DFT results

Task: estimate the r²SCAN result for CoNiCuAl (space group F-43m).
Answer: unscreened Drude ħω_p 4.87 eV, lowest bulk plasmon energy 16.34 eV, negative of the ratio of the real to the imaginary part of the permittivity at 633 nm 0.67, solar energy absorption of an opaque layer 35 %, daylight transmission at 10 nm thickness 31 % and interband ε2 averaged over 800–2500 nm 43